At the r2SCAN+rVV10 with HSE06 band edges level, F on Se's site in 1T-HfSe2 (P-3m1) (in the growth that favours it most) (remark: further charges may be stable) shows a defect formation energy at the valence band maximum (q = +1) of -0.06 eV and a defect formation energy at the valence band maximum (q = 0) of 1.09 eV.
According to r2SCAN with HSE06 band edges, Cl on O's site in KNa2P3O9 (P-1) (site 2i at 0.39 0.11 0.23, in the growth that favours it most) has a defect formation energy at the valence band maximum (q = +1) of -1.92 eV, a defect formation energy at the valence band maximum (q = 0) of 2.70 eV and a defect formation energy at the valence band maximum (q = -1) of 7.09 eV.